Ba₃P₄O₁₃ (No. 2); r²SCAN; phonon cut-off frequency ν_max: 1265 cm^-1; highest zone-center longitudinal optical phonon frequency: 1265 cm^-1; average phonon wavenumber: 466 cm^-1; T_D derived from the average phonon frequency: 893 K; largest phonon band gap: 121 cm^-1; ZPVE: 86.6 meV per atom
D019 Fe₃Ge; r²SCAN; phonon cut-off frequency ν_max: 292 cm^-1; average phonon wavenumber: 185 cm^-1; T_D derived from the average phonon frequency: 355 K; largest phonon band gap: 0 cm^-1; ZPVE: 34.4 meV per atom; c_v at 298 K: 0.387 kJ/(kg K)
IrS2 (Pnma); r²SCAN; phonon cut-off frequency ν_max: 478 cm^-1; average phonon wavenumber: 275 cm^-1; T_D derived from the average phonon frequency: 528 K; largest phonon band gap: 39 cm^-1; ZPVE: 51.2 meV per atom; c_v at 298 K: 0.249 kJ/(kg K)
BiCaF₆ (No. 148); r²SCAN (remark: may be too low, without LO-TO splitting); phonon cut-off frequency ν_max: 529 cm^-1
1T-GeI₂; r²SCAN+rVV10; phonon cut-off frequency ν_max: 188 cm^-1; highest zone-center longitudinal optical phonon frequency: 187 cm^-1; average phonon wavenumber: 81 cm^-1; T_D derived from the average phonon frequency: 156 K; largest phonon band gap: 0 cm^-1; ZPVE: 15.1 meV per atom
pyrite-type NiS₂ (No. 205); r²SCAN; phonon cut-off frequency ν_max: 497 cm^-1; average phonon wavenumber: 249 cm^-1; T_D derived from the average phonon frequency: 478 K; largest phonon band gap: 174 cm^-1; ZPVE: 46.3 meV per atom; c_v at 298 K: 0.534 kJ/(kg K)
TiNF (No. 59); r²SCAN+rVV10; phonon cut-off frequency ν_max: 837 cm^-1; highest zone-center longitudinal optical phonon frequency: 789 cm^-1; average phonon wavenumber: 375 cm^-1; T_D derived from the average phonon frequency: 719 K; largest phonon band gap: 0 cm^-1; ZPVE: 69.7 meV per atom
SrLaCuTe2Se (Cmcm); r²SCAN+rVV10; phonon cut-off frequency ν_max: 200 cm^-1; highest zone-center longitudinal optical phonon frequency: 200 cm^-1; average phonon wavenumber: 106 cm^-1; T_D derived from the average phonon frequency: 203 K; largest phonon band gap: 0 cm^-1; ZPVE: 19.6 meV per atom
Rh₂ThSi₂ (No. 139); r²SCAN; phonon cut-off frequency ν_max: 399 cm^-1; average phonon wavenumber: 211 cm^-1; T_D derived from the average phonon frequency: 404 K; largest phonon band gap: 81 cm^-1; ZPVE: 39.2 meV per atom; c_v at 298 K: 0.228 kJ/(kg K)
AlGa₃N₄ (No. 8); r²SCAN; phonon cut-off frequency ν_max: 796 cm^-1; highest zone-center longitudinal optical phonon frequency: 796 cm^-1; average phonon wavenumber: 448 cm^-1; T_D derived from the average phonon frequency: 859 K; largest phonon band gap: 76 cm^-1; ZPVE: 83.3 meV per atom
Nb2GaC MAX phase (P63/mmc); r²SCAN; phonon cut-off frequency ν_max: 632 cm^-1; average phonon wavenumber: 288 cm^-1; T_D derived from the average phonon frequency: 553 K; largest phonon band gap: 296 cm^-1; ZPVE: 53.6 meV per atom; c_v at 298 K: 0.308 kJ/(kg K)
MnCuSbS₄ (No. 74); r²SCAN; phonon cut-off frequency ν_max: 341 cm^-1; average phonon wavenumber: 186 cm^-1; T_D derived from the average phonon frequency: 356 K; largest phonon band gap: 22 cm^-1; ZPVE: 34.5 meV per atom; c_v at 298 K: 0.439 kJ/(kg K)